First-principles data

r²SCAN gives the Cu_i defect in In18WN20 [P21/m, monoclinic] a V(host + one Cu atom) − V(host) of 2.9 Å³ and a M_tot(host cell + one Cu atom) − M_tot(host cell) of 0.00 μ_B.